Simulation summary

Q: What does r2SCAN give for Fe4PtTi (space group F-43m, cubic)?
A: The Ti-projected spin moment magnitude from a calculation with spin-orbit coupling is 0.99 μ_B, the Fe-projected spin moment magnitude from a calculation with spin-orbit coupling is 2.67 μ_B, the Pt-projected spin moment magnitude from a calculation with spin-orbit coupling is 0.36 μ_B and the spin contribution to the total magnetic moment with SOC is 9.40 μB per formula unit.

Q: What does r²SCAN+rVV10 give for Cl8PuSr2 (space group C2/m, monoclinic)?
A: The Pu-projected spin moment magnitude from a calculation with spin-orbit coupling is 3.64 μ_B and the spin contribution to the total magnetic moment with SOC is 3.86 μB per formula unit.

Q: What does r2SCAN give for O6PoSbTi (space group P312, trigonal)?
A: The Ti-projected spin moment magnitude from a calculation with spin-orbit coupling is 0.00 μ_B.

Task: estimate the r2SCAN result for K5CmMo4O16 (space group P2/m, monoclinic).
Answer: absolute local spin moment on curium including SOC 6.23 μ_B and spin contribution to the total magnetic moment with SOC 6.83 μB per formula unit